Calculated properties

crystal; symmetry; functional; remark; result
MoO6Re; P4mm; r²SCAN; -; unit cell volume (Z = 1) 108.4 Å³
CNb2Ti; Pmn21; r²SCAN; -; "volume of the conventional unit cell 118.6 Å³; number of formula units Z 2"
Ba2CN2F2; P-3m1; GGA-PBEsol; -; cell volume (Z = 1) 136.9 Å³
IrTi4Zn3; Pmmm; GGA-PBEsol; -; unit cell volume (8 atoms) 117.7 Å³
CuLiPt2; P63/mmc; r²SCAN; -; "unit cell volume 109.3 Å³; number of formula units Z 2"
CdGaAlSTe3; P1; TM; -; "cell volume (Z = 1) 204.8 Å³; volume per atom 29.25 Å³"
Co4HfSi4Zr; C2/m; PET-OMat-S (machine-learned potential); -; "conventional cell volume 269.1 Å³; number of formula units Z 2"
BaO6PbZr2; P4/mmm; GGA-PBEsol; -; cell volume (10 atoms) 143.7 Å³
Ag3NbTe4; P-43m; r2SCAN+rVV10; -; unit cell volume (Z = 1) 254.4 Å³
HfInPd6; P4/mmm; rMS-RPBEl; -; "cell volume 126.4 Å³; number of atoms in the cell 8"
L10 CoPt; P4/mmm; GGA-PBE; -; volume of the unit cell (Z = 1) 27.05 Å³
CoGeSe; P21/c; r2SCAN+rVV10; -; "volume of the unit cell (Z = 4) 187.2 Å³; volume per atom 15.60 Å³"
CdS4Sn3; Pm-3m; PET-MAD-S 1.6 (machine-learned potential); -; "volume of the unit cell (8 atoms) 188.9 Å³; volume per atom 23.61 Å³"
Se4SnZn2; I-4; GGA-PBEsol; -; unit cell volume (14 atoms) 346.4 Å³
NO4Ta3; P-6c2; r²SCAN; -; "unit cell volume (Z = 6) 570.2 Å³; volume per atom 11.88 Å³"
Ba6Cr5O16Si; Imm2; r2SCAN+U; -; unit-cell volume (Z = 4) 1677 Å³
AsCsZn; P-6m2; r2SCAN+rVV10; -; volume of the conventional unit cell (Z = 1) 89.91 Å³
MgNb2O4; Pmma; r2SCAN+rVV10; -; "cell volume V 153.9 Å³; number of formula units Z 2; volume per atom 10.99 Å³"
Mg3Se4Zn; R-3m; GGA-PBEsol; -; volume of the conventional unit cell (hexagonal axes, 24 atoms) 474.2 Å³
As2CaMg2; P-3m1; GGA-PBE; -; unit cell volume (Z = 1) 118.6 Å³
Ga3VZn3; R-3m; PET-MAD-S 1.6 (machine-learned potential); -; unit cell volume (hexagonal axes, Z = 3) 327.3 Å³
Al2Ge2La; P-3m1; r²SCAN; -; "unit cell volume 112.0 Å³; number of formula units Z 1; volume per atom 22.40 Å³"
KPd4P2; Cmmm; r2SCAN+rVV10; -; "conventional cell volume (Z = 2) 260.0 Å³; volume per atom 18.57 Å³"
α-sodium trioxovanadate(V); C2/c; r2SCAN+rVV10; -; cell volume (40 atoms) 537.2 Å³
RhSnZr; F-43m; r²SCAN; -; volume of the conventional unit cell (12 atoms) 254.0 Å³
NOScV; R3m; GGA-PBEsol; doubtful; "volume of the conventional unit cell (hexagonal axes) 116.4 Å³; number of atoms in the cell 12"
AlTa; P4/mmm; SevenNet-0 (machine-learned potential); -; "volume of the conventional unit cell 33.37 Å³; number of atoms in the cell 2"
GaOTi; P4/nmm; MACE-MPA-0 (machine-learned potential); -; "volume of the unit cell (6 atoms) 79.71 Å³; volume per atom 13.28 Å³"
SrReF6; R-3; HSE; -; cell volume (hexagonal axes, 24 atoms) 498.5 Å³
GaN4ScY2; R-3m; revPBE; -; "unit cell volume (hexagonal axes) 308.9 Å³; number of atoms in the cell 24"
CoFe5Zr6; Immm; r²SCAN; -; "unit-cell volume 388.3 Å³; number of formula units Z 2; volume per atom 16.18 Å³"
Pt2ScSi; Cmcm; SevenNet-0 (machine-learned potential); -; conventional cell volume (Z = 4) 259.4 Å³